Calculated properties

r²SCAN+rVV10 gives CrB6H16 in P-1, no. 2 a bulk modulus of 12 GPa.